Computed values

LiFe2OF5 [Cm] / PBE+U / cell volume V: 225.4 Å³ / number of atoms in the cell: 18
YScRuAg [P4mm] / PET-OMat-S (machine-learned potential) / cell volume V (Z = 1): 81.03 Å³
MgHg2Zn2Te5 [R3m] / DFT-PBEsol / unit-cell volume (hexagonal axes, 30 atoms): 946.6 Å³
TlNbF6 [R-3m] / DFT-r2SCAN / cell volume V (hexagonal axes, Z = 3): 404.6 Å³
SrMgO2 [P4/mmm] / DFT-r2SCAN / unit cell volume: 55.84 Å³ / number of atoms in the cell: 4
ordered Hg0.4Cd0.6Se [C2] / r²SCAN+rVV10 / conventional cell volume: 528.8 Å³ / number of atoms in the cell: 20
Cu2HgSiSe3S [Cm] / DFT-r2SCAN / unit cell volume (Z = 2): 346.4 Å³
Mg(NO3)2 [Pa-3] / r²SCAN+rVV10 / unit-cell volume (Z = 4): 421.2 Å³
Nb2Co5NiAl4 [I4/mmm] / PET-OMat-S (machine-learned potential) / cell volume (Z = 2): 300.9 Å³
WMoPt2 [I4/mmm] / PET-OMAD-S (machine-learned potential) / volume of the unit cell: 119.5 Å³ / number of formula units Z: 2 / volume per atom: 14.94 Å³
HfPdSi [Pnma] / DFT-PBEsol / unit cell volume: 188.8 Å³ / number of atoms in the cell: 12
Cs2MgP2S6 [P2_1/c] / r²SCAN+rVV10 / cell volume V: 592.9 Å³ / number of atoms in the cell: 22